orthorhombic Zn$_{2}$Al$_{2}$O$_{5}$ (zinc aluminum oxide) (Pmc2$_{1}$) by DFT-r2SCAN => unit cell volume (72 atoms) 697.7 Å³, volume per atom 9.690 Å³
tetragonal intermetallic Au$_{2}$PtIn (I4/mmm) by DFT-PBEsol => unit cell volume (Z = 2) 137.8 Å³
monoclinic As1 Ni2 Si1 (P2$_{1}$/m) by DFT-r2SCAN => unit cell volume 105.2 Å³, number of formula units Z 2, volume per atom 13.15 Å³
Lu3TaO7 (C2221) by DFT-r2SCAN => unit cell volume (44 atoms) 561.0 Å³
K2PdTe2 (Immm) by r2SCAN+rVV10 => unit cell volume 339.7 Å³, number of atoms in the cell 10
tetragonal intermetallic Zr$_{6}$WPt (I4/mmm) by DFT-r2SCAN => unit cell volume (Z = 2) 331.8 Å³
trigonal VSnS$_{4}$ (vanadium tin sulfide) (P$\bar{3}$m1) by PBE+D3(BJ) => unit cell volume 117.7 Å³, number of formula units Z 1
orthorhombic B7 Si1 Ti4 (Pmmm) by DFT-r2SCAN => unit cell volume (48 atoms) 439.7 Å³
rhombohedral FrKBr$_{2}$ (francium potassium bromide) (R$\bar{3}$m) by DFT-r2SCAN => unit cell volume (hexagonal axes, Z = 3) 521.2 Å³, volume per atom 43.43 Å³
tetragonal Sr$_{2}$ZrSnO$_{6}$ (strontium zirconium tin oxide) (P4/mmm) by DFT-PBEsol => unit cell volume (10 atoms) 137.5 Å³, volume per atom 13.75 Å³
Ba2BiTaO6 (C2/m) by WC => unit cell volume (Z = 2) 314.5 Å³, volume per atom 15.72 Å³
monoclinic Cd$_{2}$HgZnTe$_{4}$ (cadmium mercury zinc telluride) (Cm) by WC => unit cell volume 534.8 Å³, number of formula units Z 2, volume per atom 33.43 Å³
monoclinic intermetallic AgAu$_{3}$ZnGa (P2$_{1}$/m) by DFT-r2SCAN => unit cell volume 201.7 Å³, number of formula units Z 2
orthorhombic F2 H1 K3 (Immm) by DFT-r2SCAN => unit cell volume (Z = 2) 237.0 Å³, volume per atom 19.75 Å³
orthorhombic BiNbO$_{4}$ (bismuth niobium oxide) (Pnc2) by DFT-r2SCAN => unit cell volume (Z = 2) 164.5 Å³, volume per atom 13.71 Å³
Cs2RbSr2Cl7 (I4/mmm) by r2SCAN+rVV10 => unit cell volume (Z = 2) 881.8 Å³
zinc blende GaN (F$\bar{4}$3m) by r2SCAN+rVV10 => unit cell volume (Z = 4) 90.40 Å³
monoclinic F2 Ge3 Se5 (P2$_{1}$) by HSE06+D3 => unit cell volume (Z = 2) 470.6 Å³
orthorhombic SrCa$_{2}$ZnSe$_{4}$ (strontium calcium zinc selenide) (Cmcm) by r2SCAN+rVV10 => unit cell volume 829.1 Å³, number of atoms in the cell 32
monoclinic Li1 S1 Sb1 Se1 (Pm) by rev-vdW-DF2 => unit cell volume (4 atoms) 94.74 Å³
monoclinic Hg$_{2}$Cl$_{5}$ (mercury chloride) (C2/c) by r2SCAN+rVV10 => unit cell volume (Z = 4) 789.9 Å³
LiCuAl2Se2S2 (C2) by PBEsol+D3 => unit cell volume 317.7 Å³, number of atoms in the cell 16, volume per atom 19.86 Å³
monoclinic B2 Br1 I5 (Pm) by PET-OMat-S+D3(BJ) (machine-learned potential) => unit cell volume (8 atoms) 297.0 Å³
orthorhombic H1 K1 O2 Si1 (Cmcm) by DFT-r2SCAN => unit cell volume 461.8 Å³, number of formula units Z 4
orthorhombic Ag3 Nb1 Se2 Te2 (Fmm2) by DFT-r2SCAN => unit cell volume (Z = 4) 857.2 Å³
rock-salt SrO (Fm-3m) by DFT-PBEsol => unit cell volume 135.3 Å³, number of formula units Z 4, volume per atom 16.91 Å³
cubic Ba$_{2}$HgWO$_{6}$ (barium mercury tungsten oxide) (Fm$\bar{3}$m) by DFT-r2SCAN => unit cell volume 605.2 Å³, number of atoms in the cell 40, volume per atom 15.13 Å³
tetragonal CuCd$_{2}$AlTe$_{4}$ (copper cadmium aluminum telluride) (I$\bar{4}$2m) by DFT-HSE06 => unit cell volume 503.0 Å³, number of formula units Z 2, volume per atom 31.44 Å³
rhombohedral As1 Ga4 N2 P1 (R3m) by DFT-HSE06 => unit cell volume (hexagonal axes) 388.5 Å³, number of atoms in the cell 24
cubic Ga4 P3 Sb1 (P$\bar{4}$3m) by GFN1-xTB (tight binding) => unit cell volume 191.3 Å³, number of atoms in the cell 8
U7Si2P (Cm) by DFT-r2SCAN => unit cell volume (20 atoms) 409.2 Å³
Tb3Fe5O12 (Ia-3d) by PBE+D3 => unit cell volume (Z = 8) 1894 Å³, volume per atom 11.84 Å³